Calculated properties

Calculations on Na8Mo2N4SO3 in P1 with PBEsol yield a unit cell volume of 290.7 Å³ and a number of formula units Z of 1.
With r2SCAN+D3(BJ), we obtain for V₈SeS₃ in I4mm, No. 107 a unit cell volume of 344.9 Å³ and a number of formula units Z of 2.
Calculations on PdPtS₂ in P3̄m1, No. 164 with PBE yield a unit cell volume of 67.52 Å³ and a number of atoms in the cell of 4.
Calculations on LaCd₂Ge₂ in P3̄m1, No. 164 with r2SCAN yield a volume of the conventional unit cell of 125.2 Å³ and a number of formula units Z of 1.
Calculations on CsCuCrSe₃ in Cmcm, No. 63 with r2SCAN yield a volume of the unit cell of 607.7 Å³ and a number of atoms in the cell of 24.
Calculations on RuPtCu₂Al₂ in Fmm2, No. 42 with HSE06 yield a unit-cell volume (24 atoms) of 336.8 Å³.
With HSE06, we obtain for Cu₂Ga₂Te₃S in C2, No. 5 a unit cell volume of 403.6 Å³ and a number of atoms in the cell of 16.
With AM05, we obtain for PtAl₇ in C2/m, No. 12 a conventional cell volume of 246.0 Å³ and a number of formula units Z of 2.
With PBEsol+D3(BJ), we obtain for Na₃Ca₃AsSb₂ in P6̄2m, No. 189 a cell volume V of 228.5 Å³ and a number of formula units Z of 1.
With LDA, we obtain for ordered GaP₀.₈As₀.₂ in Imm2, No. 44 a cell volume V (20 atoms) of 410.0 Å³.
With PBEsol, we obtain for Li₂NiH₅ in P4/mmm, No. 123 a volume of the conventional unit cell (8 atoms) of 62.08 Å³.
Calculations on MoO3 in Pnna with vdW-DF-C09 yield a unit-cell volume of 206.1 Å³, a number of atoms in the cell of 16 and a volume per atom of 12.88 Å³.